First-principles data

We ran r2SCAN's bands fitted to HSE06's (with spin-orbit coupling) on Ge1 Te3 Tl3 (space group R-3, rhombohedral) (temperature: 600, bands: hse06, carriers: holes, doping: 19) and found that its energy gap Eg of the band structure used, at the HSE06+SOC level is 0.91 eV.
When the (102) surface of BiCuOSe (space group P4/nmm) is calculated with r²SCAN, the γ_surf is 0.5 J/m².
We ran r²SCAN on FrCu2F6 (space group I41/amd) and found that its magnetization M is 0.0 μ_B/atom.
When CB electrons in double perovskite NaBa2ReO6 is calculated with HSE06 with spin–orbit coupling, the Seebeck coefficient (1e+18 cm⁻³ doping, 300 K) is -601 uV/K, the Seebeck coefficient (1e+19 cm⁻³ doping, 300 K) is -404 uV/K, the Seebeck coefficient (1e+20 cm⁻³ doping, 300 K) is -213 uV/K and the Seebeck coefficient (1e+21 cm⁻³ doping, 300 K) is -70 uV/K.
We ran r²SCAN on intermetallic La2Cu3InSn4 (space group P-4m2, tetragonal) and found that its Fermi-level density of states g(EF) in the presence of SOC is 0.14 per eV per atom.
We ran r²SCAN on Hf2 N2 S1 (space group P-3m1, trigonal) and found that its formation energy from the elements is -2.0 eV/atom.
When intermetallic NiRh8 (space group I4/mmm, tetragonal) is calculated with r²SCAN, the ρλ figure of merit along the worst transport axis is 6.85 ×10⁻¹⁶ Ω m².
When the Si 2p core level of Zn2SnSiAs4 (space group I-4) (reference: silicon, in space group 227) is calculated with r²SCAN, the core-level binding energy referenced to the VBM is 99.97 eV, the XPS binding energy shift is 1.18 eV, the initial-state contribution to the binding energy shift is 1.24 eV and the final-state screening contribution to the chemical shift is -0.06 eV.
We ran r²SCAN on intermetallic Ba3PtAg (space group Cmmm, orthorhombic) and found that its mean Bader charge on barium atoms is 1.05 e, its mean Bader charge on platinum atoms is -1.81 e and its mean Bader charge on silver atoms is -1.35 e.
When CB electrons in Cu2 Ge1 Hg1 S1 Se3 (space group Cm, monoclinic) is calculated with HSE06 with spin–orbit coupling, the Seebeck coefficient (1e+18 cm⁻³ doping, 300 K) is -196 uV/K, the Seebeck coefficient (1e+19 cm⁻³ doping, 300 K) is -63 uV/K and the Seebeck coefficient (1e+20 cm⁻³ doping, 300 K) is -38 uV/K.
When Cd1 Ce1 O8 P2 (space group I-4m2, tetragonal) is calculated with r²SCAN, the Ce 5d orbital occupancy per atom is 1.4, the occupied Ce 5d band centre relative to the VBM is -3.65 eV, the Ce 4f orbital occupancy per atom is 0.8, the occupied Ce 4f band centre relative to the VBM is -1.46 eV, the Cd 4d orbital occupancy per atom is 10 and the occupied Cd 4d band centre relative to the VBM is -5.76 eV.
We ran r2SCAN+U on As2 Co8 O16 Te1 (space group P21/c, monoclinic) and found that its Curie–Weiss temperature is -79 K.
We ran r²SCAN on B1 Cl12 Sc7 (space group R3, rhombohedral) and found that its elastic tensor component C11 is 65.1 GPa, its elastic tensor component C12 is 16.7 GPa, its elastic tensor component C13 is 16.3 GPa, its elastic tensor component C33 is 68.0 GPa, its elastic tensor component C44 is 25.4 GPa and its elastic tensor component C14 is 4.4 GPa.
We ran PBEsol+DMFT on the tungsten vanadium chromium nitride W3VCrN5 (space group R3m, rhombohedral) (at 1.5 GPa) (remark: not the ground state) and found that its long-time d-shell moment in the paramagnet (maximum over sites) is 2.687 Bohr magnetons and its largest instantaneous d-shell magnetic moment is 2.942 Bohr magnetons.
When p-type carriers in calcium gallium oxide Ca2Ga2O5 (space group Ima2, orthorhombic) is calculated with r2SCAN with spin–orbit coupling, the Seebeck coefficient (1e+18 cm⁻³ doping, 900 K) is 703 uV/K, the Seebeck coefficient (1e+19 cm⁻³ doping, 900 K) is 505 uV/K, the Seebeck coefficient (1e+20 cm⁻³ doping, 900 K) is 307 uV/K and the Seebeck coefficient (1e+21 cm⁻³ doping, 900 K) is 115 uV/K.
When interstitial H in Sr4RhTaO8 (space group Cmmm) is calculated with r2SCAN with HSE06 band edges (remark: further charges may be stable), the E(+1/-1) - E_VBM is 2.43 eV and the E_CBM - E(+1/-1) is 1.06 eV.